{"formula": "Sr3In2O5F2", "sg": "I4/mmm", "xc": "r²SCAN shifted to the HSE06 gap", "refractive index at long wavelengths": 1.78, "electronic permittivity": 3.17, "refractive index at 589 nm": 1.81, "birefringence at long wavelengths": 0.027, "birefringence at 589 nm": 0.031, "Abbe number": 37}
{"formula": "SrIrPdGaSn", "sg": "P4/nmm", "xc": "r²SCAN", "plasma frequency [eV]": 4.25, "rms Fermi velocity [×10⁵ m/s]": 5.63, "resistivity times mean free path [×10⁻¹⁶ Ω m²]": 16.6, "lowest plasma frequency [eV]": 3.27, "highest plasma frequency [eV]": 4.66, "resistivity times mean free path along best axis [×10⁻¹⁶ Ω m²]": 14.0}
{"formula": "TlCrC2O6", "sg": "R-3", "xc": "vdW-DF-C09", "largest spin moment on one atom [μB]": 2.764}
{"formula": "LaHP2O7·3H2O", "sg": "Aea2", "xc": "r²SCAN+rVV10", "mean Bader charge (La) [e]": 2.34, "mean Bader charge (H) [e]": 0.64, "mean Bader charge (P) [e]": 3.87, "mean Bader charge (O) [e]": -1.45}
{"formula": "ZnGaMoO4", "sg": "R3m", "case": "start: HSE06", "xc": "spin-polarised G0W0@HSE06 (with r²SCAN+U's spin-orbit coupling added)", "band gap by G0W0 from HSE06 with spin-orbit coupling [eV]": 2.56, "splitting of the conduction edge between the spins by G0W0 from HSE06 with spin-orbit coupling [eV]": 0.00, "margin from the conduction edge up to the lowest empty d level by G0W0 from HSE06 with spin-orbit coupling [eV]": 1.79}
{"formula": "BaGa4(110)", "sg": "I4/mmm", "xc": "r²SCAN+rVV10", "surface energy [J/m²]": 1.1}
{"formula": "MoP2", "sg": "Cmc21", "xc": "r²SCAN", "highest phonon frequency [cm-1]": 544, "mean phonon frequency [cm-1]": 302, "Debye temperature of the mean phonon frequency [K]": 579, "widest phonon gap [cm-1]": 58, "zero point energy [meV/atom]": 56.2, "isochoric specific heat at 298 K [J/(g K)]": 0.394}
{"formula": "GeBr2", "sg": "Cmce", "xc": "r²SCAN+rVV10", "mean Bader basin volume (Ge) [Å³]": 17.5, "mean Bader basin volume (Br) [Å³]": 35.6}
{"formula": "BaAu2O2", "sg": "I41/amd", "xc": "r²SCAN", "density [g/cm³]": 9.77}
{"formula": "AsPS3", "sg": "Ima2", "xc": "r²SCAN and r²SCAN+rVV10", "remark": "signs depend on the cell's orientation", "Pockels coefficient (r33) [pm/V]": 8.06, "Pockels coefficient (r42) [pm/V]": -2.80, "Pockels coefficient (r51) [pm/V]": -0.83, "Pockels coefficient (r23) [pm/V]": -0.28, "Pockels coefficient (r13) [pm/V]": -0.04}
{"formula": "vacancy-ordered double perovskite Rb2HfCl6", "sg": "Fm-3m", "case": "Ta_Hf defect, 1 out of 4", "xc": "GGA-PBEsol", "net spin moment of the cell [μB]": 1, "largest spin moment on one atom [μB]": 0.582}
{"formula": "Tl3AsO4", "sg": "P63", "xc": "r²SCAN", "elastic constant (C11) [GPa]": 16.3, "elastic constant (C12) [GPa]": 3.1, "elastic constant (C13) [GPa]": 9.5, "elastic constant (C33) [GPa]": 31.5, "elastic constant (C44) [GPa]": 13.5}
{"formula": "RbNpSn2Br8", "sg": "P2/m", "xc": "r²SCAN+rVV10", "net magnetic moment [μB per atom]": 0.3}
{"formula": "Mg6PdO8", "sg": "Fm-3m", "xc": "r²SCAN", "bulk modulus [GPa]": 147}
{"formula": "SrLa4Bi5", "sg": "Immm", "xc": "r²SCAN+rVV10", "states at the Fermi level [per eV per atom]": 0.46}
{"formula": "EuNi2Cu3", "sg": "P6/mmm", "xc": "r²SCAN", "states at the Fermi level per eV per atom of its element (Eu 5d)": 0.33, "states at the Fermi level per eV per atom of its element (Eu 4f)": 2.64, "states at the Fermi level per eV per atom of its element (Ni 3d)": 0.78, "states at the Fermi level per eV per atom of its element (Cu 3d)": 0.10}